According to r²SCAN, Pt9Mg2Ge (space group P4/mmm) (remark: metallic, and in good metals electrons carry most of the heat) has a bulk over shear modulus of 2.74, a longitudinal sound speed of 4.31 km/s, a transverse sound speed of 2.13 km/s, a mean sound speed of 2.40 km/s, a Debye temperature of 288 K and a minimum lattice thermal conductivity of 0.78 W/(m K). According to r²SCAN, Ir2RhNiCo4 (space group P4/mmm) (remark: metallic, and in good metals electrons carry most of the heat) has a bulk over shear modulus of 2.22, a longitudinal sound speed of 5.33 km/s, a transverse sound speed of 2.83 km/s, a mean sound speed of 3.16 km/s, a Debye temperature of 406 K and a minimum lattice thermal conductivity of 1.1 W/(m K). According to r²SCAN+rVV10, ZnK4As2 (space group R-3m) has a bulk over shear modulus of 2.19, a longitudinal sound speed of 3.40 km/s, a transverse sound speed of 1.81 km/s, a mean sound speed of 2.02 km/s, a Debye temperature of 183 K and a minimum lattice thermal conductivity of 0.36 W/(m K). At the r²SCAN level, AuPd2Mg (space group P4/mmm) (remark: metallic, and in good metals electrons carry most of the heat) shows a bulk over shear modulus of 3.10, a longitudinal sound speed of 4.19 km/s, a transverse sound speed of 1.99 km/s, a mean sound speed of 2.24 km/s, a Debye temperature of 265 K and a minimum lattice thermal conductivity of 0.72 W/(m K).